r2SCAN+rVV10 gives C$_{9}$H$_{15}$GdO$_{12}$ (space group No. 9) a G-modulus of 14.1 GPa, an elastic modulus (E) of 38.2 GPa, a Poisson's ratio ν of 0.36, a ρ of 2.58 g/cm³, a bulk modulus of 35.7 GPa and a universal anisotropy factor A$_{U}$ of 19.
r2SCAN+rVV10 predicts that In6BrCl5 (space group C2/m) has a minimum In–Cl interatomic distance of 2.91 angstrom and a minimum In–Br interatomic distance of 3.09 angstrom.
r2SCAN+rVV10 gives Sr (001)/VB (101) a W$_{sep}$ of 1.82 J/m^2, a metal–substrate work of adhesion W$_{a}$ (not exceeding 2σ_metal) of 0.84 J/m^2, an equilibrium contact angle of 0 degrees and an equilibrium interface separation d$_{eq}$ of 2.05 angstrom.
r2SCAN with HSE06 band edges gives a F$_\text{O}$ center in low-temperature monoclinic barium bismuthate (space group No. 14) (site 4e at 0.31 0.01 0.24, in the growth that favours it most) (remark: further charges may be stable) a defect formation energy ΔH$_{D}$,q (q = +1, E$_{F}$ = E$_{V}$) of 0.36 eV.
r2SCAN gives Sn$_{6}$Au$_{2}$Ir (space group No. 71) a perceptual lightness L* of 85, an a* value of -1, a colour coordinate b* of 10 and a CIELAB chroma C* of 10.
r2SCAN predicts that crystalline ScWN2 on amorphous HfO2 (remark: a learned potential made the glass) has a metal work function after separation from the dielectric of 2.777 eV and an unrelaxed interfacial separation energy per unit area of 2.606 J/m^2.
PBEsol+DMFT gives Co$_{4}$TiZr$_{3}$Ge$_{4}$ (space group No. 6) (+1.6% uniaxial strain along [100]) a largest screened d-shell local moment in the paramagnetic phase of 0.221 μB, an instantaneous d-shell moment (maximum over sites) of 1.619 μB and a quasiparticle mass enhancement of 1.297.
r2SCAN+rVV10 predicts that CaTl$_{4}$Br$_{6}$ (space group No. 167) has a ΔE$_{f}$ of -1.31 eV per atom.
r2SCAN+rVV10 predicts that Bi$_{4}$SnBa$_{2}$ (space group No. 139) has a DOS at the Fermi level of 0.51 per eV per atom.
r2SCAN+U gives K4Mg3MnF12 (space group Im-3m) a 11 component of the elastic stiffness tensor in Voigt notation of 144 GPa, a 12 component of the elastic stiffness tensor in Voigt notation of 42.1 GPa and a 44 component of the elastic stiffness tensor in Voigt notation of 41.4 GPa.
r2SCAN+U gives the (111) surface of SrW2O6 (space group C2/m) (ending in 2 O over W, from the bulk band edges) a surface ionization energy of 5.16 eV.
r2SCAN gives AgTlTeF$_{6}$ (space group No. 143) an avg. Bader vol. (Tl) of 27.9 Å³, an avg. Bader vol. (Ag) of 24.2 Å³, an avg. Bader vol. (Te) of 14.6 Å³ and an avg. Bader vol. (F) of 14.5 Å³.
r2SCAN predicts that Cd$_{4}$Hg$_{2}$S$_{3}$Se$_{3}$ (space group No. 156) has a mean atomic volume of 27.4 Å^3/atom.
r2SCAN predicts that O-vacancy-assisted migration of O-site N in beryllium oxide (BeO) (wurtzite, charge state +1) (remark: this method missed its lab check) has a diffusion barrier in the (0 0 1) plane of 2.52 eV.
MACE-MPA-0 (machine-learned potential) gives a substitutional vanadium impurity at the Mn site in ordered Zr$_{0.5}$Ti$_{1.5}$Mn (space group No. 123) (1 in 8) a ΔE$_{sub}$ of 1.00 eV.
r2SCAN gives Ti$_{2}$Sr$_{2}$Sb$_{2}$OF$_{2}$ (space group No. 139) a density of states at the Fermi level with spin-orbit coupling of 0.02 per eV per atom.
r2SCAN+rVV10 with HSE06 band edges predicts that interstitial S in CsLiHgS2 (space group Cmme) has a zero-phonon line for hole capture in charge state -2 of 2.58 eV, a Franck-Condon shift d$_{FC}$ for capture of a hole by a center of charge -2 of 0.84 eV, an E$_{em}$ (radiative h⁺ capture, initial charge -2) of 1.74 eV and a photoluminescence linewidth at room temperature for recombination of a valence-band hole with the defect in charge state -2 of 0.51 eV.
rev-vdW-DF2 predicts that tin disulfide (SnS$_{2}$) (space group No. 205) (remark: doubtful: it includes the strain energy of another functional's geometry) has a ΔE$_{f}$ of -0.34 eV per atom. Experimentally, SnS2 (P-3m1) has a formation enthalpy of -153.6 kJ/mol, or -0.5307 eV/atom (298 K).
r2SCAN predicts that ZrCa$_{2}$O$_{4}$ (space group No. 55) has a phonon cut-off frequency ν$_{max}$ of 658 cm⁻¹, a highest LO phonon frequency at Γ of 658 cm⁻¹, a DOS-weighted average phonon frequency ω$_{av}$ of 329 cm⁻¹, a Debye temperature from the mean lattice vibrational frequency of 631 K, a maximum phonon gap of 0 cm⁻¹ and a zero-point vibrational energy (ZPVE) of 61.1 meV per atom.
r2SCAN gives In$_{3}$Np (space group No. 221) a calculated electronic band gap E$_{g}$ with SOC included of 0.00 eV.
r2SCAN gives TiAs2 (space group C2/m) a real part of the relative permittivity at 633 nm of 6.2 and an imaginary part of the dielectric function at 633 nm of 20.
r2SCAN+rVV10 and r2SCAN gives AgInSnTe4 (space group I-4) a centre of the most intense infrared absorption band of 167 cm⁻¹, an integrated intensity of the strongest infrared absorption band of 246 km/mol, an IR intensity summed over all modes of 735 km/mol and a highest polar longitudinal optical phonon frequency of 195 cm⁻¹.
r2SCAN gives Sc2CrRe3 (space group R-3m) an avg. Bader vol. (Sc) of 10.7 Å³, an avg. Bader vol. (Cr) of 13.3 Å³ and an avg. Bader vol. (Re) of 22.0 Å³.
Eliashberg theory (on r2SCAN's linear response, with PBEsol's spin-orbit correction) gives BaIrSi3 (space group I4mm) (spin-orbit: if heavy) a superconducting T$_{c}$ within the isotropic approximation to Eliashberg theory of 1.5 K, an anisotropic Eliashberg Tc with the r2SCAN functional (incl. SOC correction, if any) of 1.6 K, an electron-phonon coupling parameter λ$_{el}$-ph of 0.50, a logarithmic average phonon frequency ω$_{log}$ in r2SCAN, including any spin-orbit correction of 19.7 meV, a Sommerfeld coefficient γ (r2SCAN, SOC-corrected where applicable) of 6.30 mJ/(mol K²) and a clean-limit London penetration depth (r2SCAN, with any spin-orbit correction) of 60 nm.
r2SCAN gives AgRh$_{2}$Y$_{5}$ (space group No. 140) a 11 component of the elastic stiffness tensor in Voigt notation of 87.4 GPa, a 12 component of the elastic stiffness tensor in Voigt notation of 58.2 GPa, a 13 component of the elastic stiffness tensor in Voigt notation of 54.5 GPa, a 33 component of the elastic stiffness tensor in Voigt notation of 75.4 GPa, a 44 component of the elastic stiffness tensor in Voigt notation of 18.3 GPa and a 66 component of the elastic stiffness tensor in Voigt notation of 22.9 GPa.
r2SCAN predicts that lithium nitridoferrate(II) (Li$_{4}$FeN$_{2}$) (space group No. 2) has a 24 component of the elastic stiffness tensor in Voigt notation of -3.0 GPa, a 25 component of the elastic stiffness tensor in Voigt notation of -1.3 GPa, a 26 component of the elastic stiffness tensor in Voigt notation of -12.2 GPa, a 34 component of the elastic stiffness tensor in Voigt notation of -1.0 GPa, a 35 component of the elastic stiffness tensor in Voigt notation of 17.8 GPa and a 36 component of the elastic stiffness tensor in Voigt notation of -2.7 GPa.
r2SCAN+rVV10 shifted to the HSE06 gap predicts that CsYIn2Cl6 (space group R3) has an ordinary-ray index of refraction at a wavelength of 589 nm of 1.94 and a RI at 589 nm (along c) of 1.93.
r2SCAN shifted to the HSE06 gap gives Sm2FeN3 (space group Immm) a long-wavelength refractive index of 3.47, an electronic dielectric constant of 12.0, a real part of the complex refractive index at 589 nm of 4.48, a Δn (long-wavelength limit) of 0.295, a birefringence at a wavelength of 589 nm of 2.747 and an E$_{onset}$ (direct absorption, α = 1/μm) of 1.27 eV.
PBEsol+DMFT gives a neutral Fe$_\text{Ti}$ center in Fe$_{4}$NbTi (space group No. 216) (24-atom cell) a largest screened d-shell local moment in the paramagnetic phase of 2.221 μB and an instantaneous d-shell moment (maximum over sites) of 2.592 μB.
r2SCAN gives a neutral V$_\text{O}$ center in Y$_{5}$Ge$_{2}$O$_{12}$ (space group No. 12) (site 8j at 0.16 0.26 0.58, O-rich) an unrelaxed E$_{form}$ of 2.05 eV and a variation of the total magnetic moment of -2.2 μB.
r2SCAN gives Ca4InGe (space group C2/c) a reflectance at 450 nm of 44 %, a reflectance at 550 nm of 54 %, a reflectance at 633 nm of 60 % and a reflectance at 650 nm of 60 %.
r2SCAN predicts that NbCo (space group Pnma) has an imaginary part of the interband dielectric function at 0.5 eV of 76, an imaginary part of the interband dielectric function at 0.75 eV of 55, an imaginary part of the interband dielectric function at 1 eV of 47, an imaginary part of the interband dielectric function at 1.25 eV of 42, an imaginary part of the interband dielectric function at 1.5 eV of 40 and an imaginary part of the interband dielectric function at 2 eV of 36.